Calculated properties

[HSE] MgIn2Sn2 (P4/mbm): calculated bandgap = 0.00 eV
[HSE] SnPb5Se5Te (P3m1): calculated bandgap = 0.69 eV
[r²SCAN] Sc6Ga2N (Fm-3m): calculated bandgap = 0.00 eV
[HISS] Cu2AgB (R3m): calculated bandgap = 0.00 eV
[r2SCAN+rVV10] Ba6PS4 (Cmcm): calculated bandgap = 0.00 eV
[HISS] GdSiO (C2/m): calculated bandgap = 1.28 eV
[HSE] Rb2Cu3NiF12 (R-3m): calculated bandgap = 0.00 eV
[GW (G0W0@r2SCAN)] Sr2SbSnP (P21/m): calculated bandgap = 1.04 eV